Simulation summary

When Li3AlTe3 (C2221) is calculated with r2SCAN+rVV10, the volume of the conventional unit cell is 747.0 Å³, the number of atoms in the cell is 28 and the volume per atom is 26.68 Å³.